Simulation summary

Within LDA, trigonal OsNi₂Te₆ (space group P3̄1m) is found to have a net spin moment of 0.00 μB/atom.